First-principles data

formula  symmetry  case  method  remark  result  measured
Ag3GeF7  Cm  -  r2SCAN  -  C46 -4.6 GPa  -
Cr2IrSe5 (chromium iridium selenide)  C2/c  -  r2SCAN+rVV10  -  crystal density 7.41 g/cm^3; energy above the convex hull of competing phases 98 meV per atom; atomization energy per atom 4.15 eV per atom; DOS at the Fermi level 0.08 per eV per atom  -
MnZr5N6 (manganese zirconium nitride)  C2/m  -  r2SCAN  -  largest sphere-integrated spin magnetic moment 4.03 Bohr magnetons  -
Ni4Ga3Si (nickel gallium silicide)  R3  -  r2SCAN  -  n(Si 3p) per atom summed over filled states 2.9; band center ε_3p − EF of occupied Si states -5.03 eV  -
intermetallic NiRh4CuAl2  P4/mmm  -  r2SCAN  -  incompressibility 217 GPa  -
Ni3Co3Ge2Si4  Pm  at 4 GPa  PBEsol  -  mean atomic volume 11.5 Å³/atom  -
(311)-oriented half-Heusler PtDySb surface  -  top layer Pt, then Sb, from the bulk band edges  r2SCAN  4f levels left out  surface electron affinity (EA) 4.05 eV  -
intermetallic TiPdAu4  C2/m  -  r2SCAN  -  R(450 nm) 61 %; R(550 nm) 57 %; R(633 nm) 59 %; R(650 nm) 59 %  -
MgMnAu2O6 (magnesium manganese gold oxide)  C2/c  -  HSE06  -  theoretical direct band gap 2.43 eV; theoretical band gap with SOC 2.39 eV  -
Ca4Ru6O19  I23  -  r2SCAN  -  me* 3.90 m_0  -
intermetallic MgPdAuZn  Pmmm  -  r2SCAN  -  volume-normalised absorption cross-section of a small spherical particle in water over 400–700 nm 29 μm²/μm³; volume-normalised absorption cross-section of a small spherical particle in water over 700–1350 nm 2.0 μm²/μm³  -
Ba4MnTa3O12 (barium manganese tantalum oxide)  Im-3m  -  r2SCAN+U  -  average Bader volume of Ba 21.6 Å^3; average Bader volume of Mn 9.4 Å^3; average Bader volume of Ta 9.3 Å^3; average Bader volume of O 12.9 Å^3  -
intermetallic MgLa2  Cmcm  +1% biaxial strain in the (001) plane  SevenNet-l3i5 (machine-learned potential)  -  lowest zone-center optical phonon frequency (negative if imaginary) 25.12 cm⁻¹  -
chalcopyrite ZnSnP2  I-42d  -  r2SCAN  -  highest thickness-shear piezoelectric coupling K² 0.0 %; maximum e31,f of a clamped film 0.03 C/m2; highest piezoelectric harvester figure of merit 0 GPa  -
Rh2CrSi (rhodium chromium silicide)  I4/mmm  -  r2SCAN  -  formation enthalpy -0.58 eV per atom  -
(301)-oriented thulium cobaltite surface  Pnma  no spin  r2SCAN+rVV10  may be polar  surface energy γ 2.33 J m-2  -
(100)-oriented intermetallic Ni3Fe surface  P4/nmm  3.7 Å film  HSE06  -  WF 4.03 eV  -
intermetallic Fe2Pd5Cu  I4/mmm  -  r2SCAN  -  n(Fe 3d) per atom summed over filled states 6.3; band center ε_3d − EF of occupied Fe states -3.99 eV; n(Pd 4d) per atom summed over filled states 9.4; band center ε_4d − EF of occupied Pd states -2.92 eV; n(Cu 3d) per atom summed over filled states 9.8; band center ε_3d − EF of occupied Cu states -2.28 eV  -
cubic tin(II) telluride  -  -  PET-OMAD, harmonic, on a structure that the potential relaxed and DFT didn't  without LO-TO splitting  ω_max(Γ) 32 cm⁻¹  zone-centre TO phonon 3.2 meV (rock salt, 4 K)
HgNaPO4  Cmcm  mobile holes (h⁺)  r2SCAN with spin–orbit coupling  -  300 K Seebeck coefficient when doped to 1e+18 carriers per cubic centimeter 705 uV/K; 300 K Seebeck coefficient when doped to 1e+19 carriers per cubic centimeter 507 uV/K; 300 K Seebeck coefficient when doped to 1e+20 carriers per cubic centimeter 315 uV/K; 300 K Seebeck coefficient when doped to 1e+21 carriers per cubic centimeter 150 uV/K  -
half-Heusler NiTbSb  -  -  r2SCAN with spin–orbit coupling  The undoped crystal's own electrons and holes change the coefficient by 10 μV/K or more up to 10¹⁹ per cm³ at 600 K and up to 10²⁰ at 900 K, and the second set's often at heavier doping and lower temperature too. Those values hang on the gap, and on giving electrons and holes the same relaxation time. In the DFT code and without spin-orbit coupling, HSE06 gives these bands a gap of 0.47 eV  undoped electrical conductivity over relaxation time at room temperature 0.0015 ×10¹⁸ per Ω m s; undoped electrical conductivity over relaxation time at 600 K 0.24 ×10¹⁸ per Ω m s; undoped electrical conductivity over relaxation time at 900 K 1.6 ×10¹⁸ per Ω m s  -
Cd2MnSe3 (cadmium manganese selenide)  P6_3mc  -  HISS  not the ground state  theoretical band gap 1.91 eV  -
ScAl2CON  R-3m  holes  r2SCAN with spin–orbit coupling  The undoped crystal's own electrons and holes change the coefficient by 10 μV/K or more up to 10¹⁹ per cm³ at 600 K and up to 10²⁰ at 900 K, and the second set's often at heavier doping and lower temperature too. Those values hang on the gap, and on giving electrons and holes the same relaxation time. r2SCAN usually makes a gap too narrow. HSE06 gives these bands a gap of 1.08 eV  900 K Seebeck coefficient when doped to 1e+18 carriers per cubic centimeter 156 uV/K; 900 K Seebeck coefficient when doped to 1e+19 carriers per cubic centimeter 191 uV/K; 900 K Seebeck coefficient when doped to 1e+20 carriers per cubic centimeter 204 uV/K; 900 K Seebeck coefficient when doped to 1e+21 carriers per cubic centimeter 45 uV/K  -
(110)-oriented GaSiPN4 surface  I2_12_12_1  -  r2SCAN  may be polar  surface energy γ 2.40 J m-2  -